Computed values

r2SCAN+rVV10 run on CsBO2 (Cmc21), (130) surface finished: surface energy γ = 0.38 J m-2
PBE run on NbPSe(011) surface (Immm) finished: surface energy γ = 0.34 J m-2
r2SCAN+rVV10 run on UTiO5(001) surface (P2221), different surface termination (remark: may be polar) finished: surface energy γ = 1.36 J m-2
SevenNet-l3i5 (machine-learned potential) run on PdNiGeSi(010) surface (Pmn21), 11.5 Å slab finished: surface energy γ = 0.99 J m-2
r2SCAN+rVV10 run on LiAuO2(101) surface (I4122) finished: surface energy γ = 1.45 J m-2
LDA run on 2H-Ag(0001) surface, 14.1 Å slab (remark: doubtful: it includes the strain energy of another functional's geometry) finished: surface energy γ = 1.16 J m-2 [experimental value: Ag (Fm-3m): mean surface energy 1.14 J/m² (crystal-vapor)]
PBEsol run on Ge3C(11-20) surface (P-6m2), 3.6 Å slab finished: surface energy γ = 0.31 J m-2
r2SCAN run on YCu2PbP2(0001) surface (P-3m1), different surface termination finished: surface energy γ = 0.49 J m-2
PBE run on Ti2Pd3(001) surface (Cmcm), 6.9 Å slab finished: surface energy γ = 1.49 J m-2
LDA run on rutile VO2 (P42/mnm), (100) surface, 4.5 Å film (remark: doubtful: it includes the strain energy of another functional's geometry) finished: surface energy γ = 1.15 J m-2
r2SCAN run on LiCuNb2S4(0001) surface (R-3m), different surface termination (remark: may be polar) finished: surface energy γ = 1.26 J m-2
LDA run on ordered K0.5Na0.5I(11-20) surface (R-3m), 9.4 Å slab finished: surface energy γ = 0.30 J m-2
r2SCAN+rVV10 run on CsPt5GaP2(001) surface (P4/mmm) finished: surface energy γ = 0.50 J m-2
r2SCAN run on Ba2NiCu2N2(010) surface (Cmce), without spin polarization finished: surface energy γ = 0.57 J m-2
PBE run on Cs4Au7Sn2(01-15) surface (R-3m) (remark: perhaps lowered by a distortion) finished: surface energy γ = 0.26 J m-2
r2SCAN run on Nd3YTi4O14(20-25) surface (R-3m) finished: surface energy γ = 1.13 J m-2
PET-MAD-S 1.6 (machine-learned potential) run on NaLiAsPN4(100) surface (I-4), 4.9 Å slab finished: surface energy γ = 1.50 J m-2
SevenNet-l3i5 (machine-learned potential) run on Ruddlesden-Popper Ba2PbO4(001) surface (I4/mmm), 6.6 Å slab finished: surface energy γ = 0.50 J m-2
PET-OMat-S (machine-learned potential) run on C11b Cr2Al (I4/mmm), (100) surface, 4.4 Å film finished: surface energy γ = 2.64 J m-2
rigid-ion Morse (force field) run on ordered Mg0.5Zn0.5O(010) surface (Cm), 6.5 Å slab finished: surface energy γ = 1.27 J m-2
r2SCAN+rVV10 run on PbMg2I6 (P-3m1), (11-20) surface (remark: perhaps lowered by a distortion) finished: surface energy γ = 0.12 J m-2
r2SCAN run on orthorhombic Au2Pb(011) surface (remark: perhaps lowered by a distortion) finished: surface energy γ = 0.66 J m-2
r2SCAN run on Ta2VC3(010) surface (Immm), 4.4 Å slab finished: surface energy γ = 1.72 J m-2
PBE run on Ti3Se4(0001) surface (P63/m), 3.6 Å slab finished: surface energy γ = 0.41 J m-2
PBE run on NbW6 (C2/m), (110) surface, 8.8 Å film finished: surface energy γ = 3.42 J m-2
WC run on ordered Co2Hf0.5Zr0.5Si2(010) surface (C2/m), 5.5 Å slab (remark: doubtful: it includes the strain energy of another functional's geometry) finished: surface energy γ = 2.94 J m-2
LDA run on AuCuAl2(100) surface (P21/m), 12.4 Å slab (remark: doubtful: it includes the strain energy of another functional's geometry) finished: surface energy γ = 1.41 J m-2
r2SCAN run on LiNdTeS (R-3m), (0001) surface, another cut (remark: may be polar) finished: surface energy γ = 0.72 J m-2
PBE run on CsY2Ga6 (P6/mmm), (0001) surface, another cut finished: surface energy γ = 0.41 J m-2
MACE-MPA-0 (machine-learned potential) run on Cu2As (P4/nmm), (100) surface, 7.5 Å film finished: surface energy γ = 0.72 J m-2
r2SCAN run on RhH (Fm-3m), (111) surface, another cut finished: surface energy γ = 1.27 J m-2
r2SCAN run on TiPd(001) surface (Cmcm) finished: surface energy γ = 1.99 J m-2